First-principles data

Within r2SCAN+rVV10, orthorhombic lanthanum scandate (Pnma, orthorhombic) is found to have a conventional cell volume of 264.0 Å³ and a number of formula units Z of 4.

Within PET-OMAD-S (machine-learned potential), hexagonal lanthanum oxysulfide is found to have a conventional cell volume (Z = 1) of 98.04 Å³ and a volume per atom of 19.61 Å³.

orthorhombic perovskite potassium niobate was studied in revTPSS, where its conventional cell volume (Z = 2) equals 131.5 Å³ and its volume per atom equals 13.15 Å³.

Within PET-OMat-S (machine-learned potential), Pb4ZnSe3Te2 (R-3m, rhombohedral) is found to have a conventional cell volume (hexagonal axes, Z = 3) of 890.8 Å³.

Within PET-MAD-S 1.6 (machine-learned potential), Ba2Ga3Al (Cm, monoclinic) is found to have a conventional cell volume of 327.4 Å³ and a number of formula units Z of 2.

BaSr3Pd (I4mm, tetragonal) was studied in r2SCAN+SOC, where its conventional cell volume (Z = 2) equals 478.9 Å³ and its volume per atom equals 47.89 Å³.

Pb2NbTiO6 (P4/mmm, tetragonal) was studied in GGA-PBE, where its conventional cell volume (Z = 1) equals 130.9 Å³ and its volume per atom equals 13.09 Å³.

CuAgBiO3 (Pc, monoclinic) was studied in SevenNet-0 (machine-learned potential), where its conventional cell volume equals 360.9 Å³ and its number of atoms in the cell equals 24.

Within PET-OMat-S+D3(BJ) (machine-learned potential), InGaP2 (Cm) is found to have a conventional cell volume of 363.5 Å³ and a number of atoms in the cell of 16.

scandium(III) selenide (R-3, rhombohedral) was studied in LDA, where its conventional cell volume (hexagonal axes, Z = 6) equals 690.8 Å³.

Within SCAN, NbCrN (P4/nmm, tetragonal) is found to have a conventional cell volume of 67.24 Å³ and a number of formula units Z of 2.

Within MACE-MPA-0 (machine-learned potential), α-manganese sulfate is found to have a conventional cell volume of 310.1 Å³ and a number of atoms in the cell of 24.

Within r2SCAN+U, Na3Ag3MnCl8 (R-3m, rhombohedral) is found to have a conventional cell volume (hexagonal axes) of 1032 Å³, a number of atoms in the cell of 45 and a volume per atom of 22.93 Å³.

Ir3Al (I4/mcm, tetragonal) was studied in SevenNet-l3i5 (machine-learned potential), where its conventional cell volume (Z = 4) equals 227.2 Å³ and its volume per atom equals 14.20 Å³.

lithium difluorophosphate (C2/c, monoclinic) was studied in r²SCAN, where its conventional cell volume equals 1404 Å³ and its number of formula units Z equals 16.

Within LDA, Cd4S3O (Cm, monoclinic) is found to have a conventional cell volume (16 atoms) of 344.8 Å³.

Sr2YScPt4Zn2 (C222) was studied in AM05, where its conventional cell volume equals 428.2 Å³ and its number of formula units Z equals 2.

AlIn2Ga3As6 (P31m, trigonal) was studied in PBE+D3(BJ), where its conventional cell volume (Z = 1) equals 295.9 Å³.

Within r²SCAN, La2Pd2Pb (P4/mbm, tetragonal) is found to have a conventional cell volume (10 atoms) of 253.4 Å³.

Within PET-OMAD-S (machine-learned potential), rhombohedral GeSe (R3m) is found to have a conventional cell volume (hexagonal axes, 6 atoms) of 132.1 Å³.

MoO(PO4) (Cc, monoclinic) was studied in r2SCAN+U, where its conventional cell volume (Z = 4) equals 346.9 Å³.

Cd4HgS5 (Imm2, orthorhombic) was studied in PET-MAD-S 1.6+D3(BJ) (machine-learned potential), where its conventional cell volume equals 502.8 Å³ and its number of atoms in the cell equals 20.

Within MS2, zinc blende titanium carbide is found to have a conventional cell volume (Z = 4) of 105.1 Å³ and a volume per atom of 13.14 Å³.

Mg2SiO4 (I-42d) was studied in r²SCAN, where its conventional cell volume equals 310.8 Å³ and its number of formula units Z equals 4.

KSnH (Ama2, orthorhombic) was studied in r²SCAN, where its conventional cell volume equals 332.9 Å³ and its number of atoms in the cell equals 12.

Ca6HfSe5S3 (Fmm2) was studied in PET-OMAD-S (machine-learned potential), where its conventional cell volume (60 atoms) equals 1514 Å³ and its volume per atom equals 25.23 Å³.

CaMg2Bi2 (P-3m1, trigonal) was studied in SevenNet-0 (machine-learned potential), where its conventional cell volume (Z = 1) equals 154.9 Å³.

MnVO3 (Cc) was studied in r2SCAN+rVV10, where its conventional cell volume (Z = 4) equals 200.0 Å³.

zinc blende gallium phosphide was studied in GFN1-xTB (tight binding), where its conventional cell volume equals 180.3 Å³ and its number of atoms in the cell equals 8.

Within SevenNet-l3i5 (machine-learned potential), SrSbAsO6 (P-31m, trigonal) is found to have a conventional cell volume of 252.4 Å³ and a number of atoms in the cell of 18.

Within HSE, Cu2BeGeSe4 (I-4, tetragonal) is found to have a conventional cell volume of 326.9 Å³ and a number of formula units Z of 2.

Within HSE, RbSr2BiO5 (Immm, orthorhombic) is found to have a conventional cell volume of 308.2 Å³ and a number of atoms in the cell of 18.